Formula; Symmetry; Case; Functional; Remark; Result
hexagonal Al₃AuCuNiZr₃; P6̄, no. 174; -; r²SCAN; -; "average Bader volume of Zr 14.7 Å^3; average Bader volume of Ni 24.5 Å^3; average Bader volume of Cu 21.9 Å^3; average Bader volume of Au 29.8 Å^3; average Bader volume of Al 10.8 Å^3"
NiRe2O8; P-3m1; sheet, 1 layer; rMS-RPBEl; -; maximum spin magnetic moment on a single atom 1.682 Bohr magnetons
rhombohedral AgI₃; R3̄m, no. 166; under 3 GPa; r²SCAN; -; relative volume variation -11.20 %
tetragonal GaMnNi₆; P4/mmm, no. 123; -; r²SCAN; metallic, and in good metals electrons carry most of the heat; "ratio of bulk modulus to shear modulus 2.10; longitudinal wave velocity 5.96 km/s; transverse acoustic velocity 3.22 km/s; average elastic wave velocity v_m 3.59 km/s; Debye temperature 479 K; lower limit of lattice thermal conductivity 1.4 W/m·K"
orthorhombic AlMgSe₄Y; Imma, no. 74; Y vacancy (V_Y), at the allowed chemical potentials that minimize its formation energy; r²SCAN+rVV10 with HSE06 band edges; -; midgap formation energy 2.55 eV
trigonal C₄SiTaZr₂; P3m1, no. 156; (112̄0) surface, thickness t = 8.5 Å; r²SCAN+rVV10; -; average DOS within approximately ±0.2 eV of the Fermi level 0.259 states/eV per atom
TiPdAu6; C2/m; -; r²SCAN; -; "C44 36.1 GPa; C55 30.3 GPa; C66 59.5 GPa; C15 -12.5 GPa; C25 8.0 GPa; C35 15.8 GPa"
tetragonal Al₅Hf₂Ir₅Os₅Ti₂Zr; I4̄m2, no. 119; (100) surface; r²SCAN; -; surface energy γ 2.71 J/m²
rhombohedral HfMgN₂; R3̄m, no. 166; under 10 GPa; GGA-PBEsol; without LO-TO splitting; ω_max(Γ) 679 cm^-1
Sr2MgBr6; P21/c; -; HSE06; -; calculated energy gap 5.61 eV
monoclinic La₅SrTe₆; C2/m, no. 12; -; r²SCAN+rVV10; -; product of resistivity and electron mean free path along the least favourable axis 24.1 ×10⁻¹⁶ Ω m²
orthorhombic BF₄Tl; Pnma, no. 62; -; r²SCAN; -; "mean phonon frequency ⟨ω⟩ for Tl atoms 44 cm^-1; mean phonon frequency ⟨ω⟩ for B atoms 894 cm^-1; mean phonon frequency ⟨ω⟩ for F atoms 329 cm^-1"
film of B2 VTc(100) on cubic Ca₃SnO(100); -; -; r²SCAN+rVV10 with HSE06 band edges; this method failed a lab check: a barrier's change between two metals on one substrate; "n-SBH 0.715 eV; p-SBH -0.474 eV"
MnAu2(CN)8·8H2O; P-1; -; r²SCAN+rVV10; -; bulk elastic modulus 19 GPa
hexagonal BaPPt; P6̄m2, no. 187; -; r²SCAN; -; "average Bader volume of Ba 25.5 Å^3; average Bader volume of Pt 25.5 Å^3; average Bader volume of P 21.8 Å^3"
cubic F₂Mg; Pa3̄, no. 205; -; r²SCAN; -; first-neighbor distance r(Mg–F) 2.02 Å
orthorhombic Ca₂S₄Zr; Pbam, no. 55; -; r²SCAN; -; "effective mass of holes in the c direction 0.87 m0; m_h* along b 0.87 m0; hole effective mass along the a axis 1.8 m0"
tetragonal BaSe₄SnTl₂; I4̄2m, no. 121; -; r²SCAN+SOC; -; SOC-corrected r2SCAN band gap 0.96 eV
monoclinic Cu₂S₂Se₂SiZn; C2, no. 5; -; r²SCAN+SOC; -; "σ/τ in the direction of maximum conductivity at zero doping and T = 900 K 0.0042 ×10¹⁸ per Ω m s; undoped electrical conductivity over relaxation time along the second principal axis at 900 K 0.0041 ×10¹⁸ per Ω m s; relaxation-time-normalized conductivity at 900 K (undoped, third-highest principal value) 0.0033 ×10¹⁸ per Ω m s"
monoclinic Hg₄Se₂Te₃Zn; C2/m, no. 12; -; PET-OMat-S (machine-learned potential); -; atomic volume 26.6 Å^3/atom
BiGeRuO6; P312; -; r²SCAN+rVV10; -; "volumetric mass density 7.23 g/cc; cohesive energy per atom 4.84 eV atom⁻¹"
rhombohedral CaIn₂Zn₉; R3̄m, no. 166; -; r²SCAN; -; atomic volume 17.2 Å^3/atom
1T-PtS2; P-3m1; P on S's site, in the growth that favours it most; r²SCAN+rVV10 with HSE06 band edges; -; "defect formation energy of the 0 charge state for E_F at the valence band edge 1.52 eV; defect formation energy of the -1 charge state for E_F at the valence band edge 1.81 eV"
BiAlO3; Pnma; -; r²SCAN; -; "electron effective mass m_n* (density of states) 0.46 m0; effective density of states at the conduction band edge at 300 K 7.8e+18 cm⁻³; gap to the next-higher conduction band 1.66 eV; effective mass of a hole (m*_h) 1.7 m0; effective hole mass for density of states calculations 3.8 m0; effective density of states in the valence band at 300 K 1.8e+20 cm⁻³"
Tb7Cu2Te2; Imm2; -; HSE06; -; formation enthalpy -0.66 eV atom⁻¹
orthorhombic As₂Ba₅OS; Cmc2₁, no. 36; -; r²SCAN+SOC; The undoped crystal's own electrons and holes change the coefficient by 10 μV/K or more up to 10¹⁸ per cm³ at 900 K, and the second set's often at heavier doping and lower temperature too. Those values hang on the gap, and on giving electrons and holes the same relaxation time. r2SCAN usually makes a gap too narrow. HSE06 gives these bands a gap of 1.12 eV; "σ/τ at zero doping and T = 600 K 0.0015 ×10¹⁸ per Ω m s; σ/τ at zero doping and T = 900 K 0.036 ×10¹⁸ per Ω m s"
Cu3Ge2Os2O12; Pn-3; -; r²SCAN+U; -; formation enthalpy -1.26 eV atom⁻¹
tetragonal BaCa₂H₁₄Ti₂; I4/mmm, no. 139; -; r²SCAN shifted to the HSE06 gap; -; "calculated energy difference ΔE (absorption onset minus band gap) 1.00 eV; direct absorption edge (α = 10 μm⁻¹) 3.30 eV; linear absorption coefficient (direct transitions, 589 nm) 0.00 per μm; η_max of an ideal 0.5 μm thick solar cell (direct transitions only) 1.5 %"
triclinic Ag₂AlGaTe₆Zn₂; P1, no. 1; under 6 GPa; r²SCAN; -; atomic volume 27.2 Å^3/atom
ZrTi2N2; P-3m1; (01-12) surface; r²SCAN; -; surface energy γ 1.58 J/m²
orthorhombic RhScZr; Cmcm, no. 63; -; r²SCAN; -; "first-neighbor distance r(Zr–Rh) 2.72 Å; first-neighbor distance r(Sc–Rh) 2.76 Å"
tetragonal Bi₃Mg₄Rb; P4/mmm, no. 123; -; PBEsol+D3; -; calculated energy gap 0.52 eV